optB88-vdW gives Cd1 Cl6 Ge2 in P-3m1 a cell volume V (9 atoms) of 231.2 Å³.